monoclinic KTl2InF4 (space group Pm, No. 6)
functional: MS0
conventional cell volume (8 atoms): 169.6 Å³

monoclinic ordered PbS0.8Se0.2 (space group C2/m, No. 12)
functional: r2SCAN
unit-cell volume (20 atoms): 544.2 Å³

tetragonal Zn2GaPN4 (space group I-4, No. 82)
functional: r2SCANh
cell volume (Z = 2): 168.6 Å³

HfSi3CGe3 (space group Pmm2)
functional: LDA
unit cell volume: 152.7 Å³
number of atoms in the cell: 8